## In$_{3}$O$_{12}$Y$_{5}$ (P1)
MACE-MPA-0 (machine-learned potential) results
cell volume: 275.5 Å³
number of atoms in the cell: 20
volume per atom: 13.78 Å³

## La3Y3In3Mg2Al (Imm2)
r2SCAN results
conventional cell volume (Z = 2): 679.6 Å³

## PdPrSn (P-62m)
r2SCAN results
unit cell volume (Z = 3): 211.0 Å³

## Hf$_{2}$Si$_{2}$Zr (P4/mbm)
r2SCAN results
unit cell volume: 181.9 Å³
number of atoms in the cell: 10
volume per atom: 18.19 Å³